Computed values

| Compound | Symmetry | Theory | Magnon bandwidth [meV] |
|---|---|---|---|
| FeAuTe4 | C2/m | r²SCAN | 131 |